Computed values

[DFT (PBEsol)] trigonal Th3SiBi2 [#164]: mean atomic volume = 30.8 Å³/atom
[r2SCAN+rVV10] I4/mmm Ba2PbO4(110) on Fm-3m SrO(100): work of separation per unit area = 0.946 J/m², minimum interfacial distance = 2.31 Å, interface dipole (ID) = 1.43 eV
[rSCAN] cubic AuZn2 [#225]: density of states N(E) averaged over approximately EF ± 0.4 eV = 0.345 states/eV per atom
[r2SCAN meta-GGA] trigonal SrNpIrO6 [#163]: convex hull distance ΔE_hull = 106 meV per atom, cohesive energy = 5.76 eV/atom, ρ_calc = 7.54 g cm⁻³, formation enthalpy with spin-orbit coupling = -2.432 eV/atom